Calculations on CsCoRhS3 (P21/m) with r²SCAN yield a magnetization M of 0.00 μB/atom.

With PBEsol, we obtain for LiBaAgVSe₄ (I-4) a magnetization M of 0.12 μB/atom.

Calculations on MnRhCoSi (manganese rhodium cobalt silicide) (F-43m) (biaxially strained by -3% in the (001) plane) with HSE06 yield a magnetization M of 1.26 μB/atom.

With rev-vdW-DF2, we obtain for OsCl₄ (osmium chloride) (Cmmm) (+2% biaxial (001) strain at constant perpendicular cell length) a magnetization M of 0.00 μB/atom.

With r²SCAN, we obtain for Ti₇As₄ (titanium arsenide) (C2/m) a magnetization M of 0.00 μB/atom.

Calculations on TiCuBi (Pmma) with r²SCAN+rVV10 yield a magnetization M of 0.24 μB/atom.

Calculations on HfMn2Ga5 (I4/mmm) with r²SCAN yield a magnetization M of 0.76 μB/atom.

With r²SCAN+rVV10, we obtain for BaBi₂V₄O₁₆ (barium bismuth vanadium oxide) (P-3) a magnetization M of 0.00 μB/atom.

With r²SCAN, we obtain for RhPd14Sb (Amm2) a magnetization M of 0.27 μB/atom.

With HSE06, we obtain for Fe₆Al₂O (iron aluminum oxide) (Fm-3m) (all spins aligned parallel) a magnetization M of 1.98 μB/atom.

With r²SCAN, we obtain for CsLiFeCrV2O9 (P21/m) a magnetization M of 0.00 μB/atom.

With r²SCAN, we obtain for HfCoNiSn (F-43m) a magnetization M of 0.00 μB/atom.